First-principles data

B2 ZnSc in Pm-3m
functional: r2SCAN meta-GGA
volume of the unit cell: 37.08 Å³
number of atoms in the cell: 2